First-principles data

NaNbO2 in P63/mmc, No. 194
functional: r²SCANh
static dielectric constant: 10

Rb2InScS4 in P2/m, No. 10
functional: DFT-r2SCAN
static dielectric constant: 13

Tl2SiS3 in P-1
functional: r²SCAN and r²SCAN+rVV10
static dielectric constant: 18

thorium(IV) selenide in Pnma, No. 62
functional: r²SCAN and r²SCAN+rVV10
static dielectric constant: 27